{"formula": "Ni-Ir compound Ni3Ir", "sg": "No. 65", "xc": "DFT (r2SCAN)", "L*": 86, "color coordinate a*": 0.00, "yellowness (b*)": -1, "metric chroma C*ab": 1}
{"formula": "YWC2", "sg": "Pnma", "xc": "DFT (r2SCAN)", "L*": 74, "color coordinate a*": 1, "yellowness (b*)": 3, "metric chroma C*ab": 3}